Computed values

K<sub>3</sub>CaMg<sub>5</sub>Al<sub>3</sub>P<sub>8</sub> (space group P1) was studied in r2SCAN, where its total spin moment per formula unit equals 0.00 μB. Within r2SCAN+rVV10, Hg<sub>3</sub>TeSe<sub>2</sub> (space group Cc) is found to have a total spin moment per formula unit of 0.00 μB. Within TM, Zr<sub>6</sub>Cr<sub>3</sub>Ir<sub>2</sub>Pd (space group Cmmm) (remark: another spin order may be lower) is found to have a total spin moment per formula unit of 2.97 μB. Within r2SCAN+rVV10, ThNiSn (space group F-43m) is found to have a total spin moment per formula unit of 0.00 μB. Fe<sub>2</sub>Ni<sub>7</sub> (space group P-62m) was studied in optPBE-vdW, where its total spin moment per formula unit equals 9.35 μB. B<sub>4</sub>AsP<sub>3</sub> (space group P3m1) was studied in r2SCAN, where its total spin moment per formula unit equals 0.00 μB. Within r2SCAN, cubic perovskite SrCoO<sub>3</sub> is found to have a total spin moment per formula unit of 2.83 μB. Ba3P6O6N8 (space group P-3) was studied in HSE06, where its total spin moment per formula unit equals 0.00 μB. Within r2SCAN+U, Na<sub>3</sub>LiFe<sub>4</sub>O<sub>8</sub> (space group P4<sub>3</sub>32) is found to have a total spin moment per formula unit of 0.00 μB. U<sub>2</sub>Pt<sub>2</sub>In (space group P4/mbm) was studied in PBEsol+D3(BJ)-ATM (remark: not the ground state), where its total spin moment per formula unit equals 3.15 μB. Within r2SCAN, La4GaSi3 (space group Pmm2) is found to have a total spin moment per formula unit of 0.00 μB. Within r2SCAN+rVV10, NaMg<sub>23</sub>ON<sub>7</sub>F<sub>24</sub> (space group P4mm) is found to have a total spin moment per formula unit of 0.00 μB. Heusler ZrCo<sub>2</sub>Sn (space group Fm-3m) was studied in PBEsol, where its total spin moment per formula unit equals 2.00 μB. NiCuAg3 (space group P-3) was studied in r2SCAN (remark: the magnetic order is undecided), where its total spin moment per formula unit equals 0.67 μB. Ra<sub>2</sub>SrWO<sub>6</sub> (space group I4/m) was studied in PBEsol, where its total spin moment per formula unit equals 0.00 μB. Within r2SCANh, Sr<sub>5</sub>As<sub>2</sub>O<sub>2</sub> (space group Ima2) is found to have a total spin moment per formula unit of 0.00 μB.